Calculated properties

At the r2SCAN meta-GGA level, CaCoB₄ (No. 55) shows a conventional cell volume of 223.7 Å³ and a number of formula units Z of 4.
At the DFT (PBEsol) level, Pt₃Fe₃Cu₂ (No. 65) shows a unit cell volume of 208.0 Å³, a number of formula units Z of 2 and a volume per atom of 13.00 Å³.
At the r2SCAN+D3(BJ)+SOC level, Cd₂HgCu₂S₅ (No. 160) shows a volume of the unit cell (hexagonal axes) of 643.5 Å³, a number of formula units Z of 3 and a volume per atom of 21.45 Å³.
According to DFT (PBEsol), Li₄RhH₄ (No. 87) has a unit cell volume of 156.2 Å³ and a number of formula units Z of 2.
According to r2SCAN meta-GGA, CsZn₂As₂ (No. 139) has a unit cell volume (10 atoms) of 256.9 Å³.
At the HSE06+D3 level, Cd₄(OH)ICl₂F₄ (No. 166) shows a unit cell volume (hexagonal axes, Z = 6) of 1353 Å³.
According to r2SCAN meta-GGA, SrNdAlGeO₆ (No. 146) has a unit cell volume (hexagonal axes) of 324.6 Å³ and a number of formula units Z of 3.
According to DFT (PBE), Bi2ScAlO6 (P4/mmm) has a cell volume V of 122.5 Å³, a number of formula units Z of 1 and a volume per atom of 12.25 Å³.